FeV2O4 (Fd-3m): theory against experiment

Density: calculated: HSE06+D3 5.01 g/cm³; DFT (PBE) 4.95 g/cm³; r²SCAN+U 4.83 g/cm³; DFT (r2SCAN) 5.01 g/cm³; r²SCAN+U+rVV10 4.87 g/cm³ | lab: 4.89 g/cm³ (spinel, X-ray density); 4.86 g/cm³ (spinel, X-ray density)
Net moment: calculated: hybrid DFT (HSE06) 1.143 μB/atom; r²SCAN+U+rVV10 0 μB/atom; rev-vdW-DF2 0 μB/atom; vdW-DF2 0 μB/atom; DFT-LDA 0.241 μB/atom; revPBE 0 μB/atom; PBE0 1.143 μB/atom; HSEsol 1.143 μB/atom; DFT (PBEsol) 0.007 μB/atom; AM05 0.013 μB/atom; B3LYP 1.143 μB/atom; HSE06+D3 0 μB/atom; DFT (PBE) 0 μB/atom; RPBE 0 μB/atom | lab: 0.151 μB (saturation moment per atom, spinel, 4 K); 0.279 μB (saturation moment per atom, spinel)
Lattice constant a: calculated: DFT (r2SCAN) 8.377 Å; DFT (PBE) 8.41 Å; BLYP 8.506 Å; vdW-DF3-opt2 8.344 Å; DFT (PBEsol) 8.288 Å; r²SCANh 8.379 Å; r²SCAN+D4 8.355 Å; revTPSS 8.411 Å; DFT-LDA 8.132 Å; r²SCAN+rVV10 8.354 Å; rVV10 8.447 Å; vdW-DF-cx 8.323 Å; BEEF-vdW 8.469 Å; rev-vdW-DF2 8.358 Å | lab: 8.47 Å (spinel); 8.455 Å (spinel); 8.454 Å (cubic spinel, 298 K)